Computed values

Hf2ZrN [Cmmm] was studied in MACE-MPA-0 (machine-learned potential), where its cell volume equals 141.3 Å³, its number of formula units Z equals 2 and its volume per atom equals 17.67 Å³.
Within SCAN+rVV10, ZrCrB [P4/nmm, No. 129] is found to have a cell volume (6 atoms) of 76.32 Å³.
Mn₂Fe₂Pd₃ [Imm2, No. 44] was studied in PBEsol (remark: doubtful), where its cell volume (Z = 2) equals 177.4 Å³.
Within HISS, Cs2Rb2Mg4Sb3As [I4mm] is found to have a cell volume (24 atoms) of 819.0 Å³.